crystal	symmetry	system	functional	remark	result
YZnPO	R$\bar{3}$m	holmium on the yttrium site (Ho$_{Y}$)	r2SCAN with HSE06 band edges	4f levels left out	ε(0/-) − E$_{v}$ 1.99 eV; E$_{c}$ − ε(0/-) 0.06 eV
Ag$_{5}$InSn	P4/mmm	-	r2SCAN	-	per-atom electron population of the occupied Ag(4d) states 9.8; centre of gravity of the occupied Ag 4d states with respect to the Fermi energy -5.04 eV; per-atom electron population of the occupied In(5s) states 1.4; centre of gravity of the occupied In 5s states with respect to the Fermi energy -5.95 eV; per-atom electron population of the occupied In(5p) states 2.7; centre of gravity of the occupied In 5p states with respect to the Fermi energy -3.04 eV
SnP$_{2}$Se$_{6}$	R3	-	r2SCAN+rVV10 shifted to the HSE06 gap	-	refractive index at 589 nm (E ⊥ c) 3.55; refractive index n$_{c}$ at 589 nm 3.09
Tm$_{2}$Ru$_{2}$O$_{7}$	Fd$\bar{3}$m	-	r2SCAN	-	Tm phonon band center 120 cm⁻¹; Ru phonon band center 250 cm⁻¹; O phonon band center 448 cm⁻¹
SrZr$_{3}$CS$_{5}$	P$\bar{1}$	-	r2SCAN	-	magnetic moment per atom 0.0 μ_B/atom
Y$_{2}$Mn$_{3}$Sb$_{3}$O$_{14}$	C2/m	-	r2SCAN+U	-	density of states effective mass for electrons 5.2 m₀; N$_{c}$ at 300 K 3e+20 per cm³; E(next same-spin CB) − E(lowest CB) 1.35 eV; opposite-spin CB edge relative to the overall CB minimum 0.46 eV; hole effective mass m$_{h}$* 3.8 m₀; hole density-of-states effective mass 2.4 m₀
CoNi2Cu	P4/mmm	-	r2SCAN	-	rigidity modulus 87.0 GPa; Young modulus 228 GPa; Poisson ratio (ν) 0.31; ρ 9.25 g/cm³; bulk modulus (K) 200 GPa; universal anisotropy 1.7
Rb2SbBr6	Fm-3m	-	r2SCAN+rVV10	-	rigidity modulus 8.7 GPa; Young modulus 22.6 GPa; Poisson ratio (ν) 0.29; ρ 4.30 g/cm³; bulk modulus (K) 18.2 GPa; universal anisotropy 0.54
Sr8P5	C2/m	-	r2SCAN+rVV10	-	magnetic moment per atom 0.1 μ_B/atom
ZrO$_{2}$ glass	-	phosphorus on the oxygen site (P$_{O}$), site-averaged	HSE06	this method missed its lab check; a learned potential made the glass; only 2 of 6 sites gave a value	unrelaxed charge transition level from E$_{VBM}$, +1 → 0 in the +1 geometry 5.13 eV; E$_{C}$ − E$_{t}$, vertical transition +1 → 0 0.17 eV
CrSbS$_{4}$	C2/m	-	HSE06	-	calculated E$_{g}$ (direct) 1.45 eV; calculated fundamental gap including spin–orbit effects 0.87 eV
BaSr$_{2}$Lu$_{2}$O$_{6}$	I4/mmm	-	SCAN+rVV10	-	CBM effective mass 1.12 m₀
K$_{2}$Pb$_{2}$Te$_{2}$S	C2/m	-	r2SCAN+rVV10	-	ΔH$_{f}$ -0.8 eV atom⁻¹
Sr-doped SiO$_{2}$ glass (16 cation % Sr)	-	-	r2SCAN+rVV10	a learned potential made the glass	harmonic c$_{V}$ at 500 K 0.842 J g⁻¹ K⁻¹; harmonic c$_{V}$ at 600 K 0.894 J g⁻¹ K⁻¹
W$_{5}$Pt	Cmmm	-	PET-OMat-S (machine-learned potential)	-	wavenumber of the lowest-lying optical phonon at the Brillouin zone centre (negative if imaginary) 53.27 cm⁻¹
2H-BaMnO$_{3}$	P6$_{3}$/mmc	-	HSE06	-	calculated E$_{g}$ (direct) 3.88 eV